DFT results

compound & space group & method & result \\
\hline
NbCo intermetallic & R3̄m, no. 166 & r2SCAN meta-GGA & Co–Co nearest-neighbor distance 2.41 Å; first-neighbor distance r(Nb–Co) 2.53 Å; Nb–Nb nearest-neighbor distance 2.57 Å \\
hafnium rhodium telluride Hf₆RhTe₂ & P6̄2m, no. 189 & r2SCAN meta-GGA & first-neighbor distance r(Hf–Rh) 2.63 Å; first-neighbor distance r(Hf–Te) 2.97 Å \\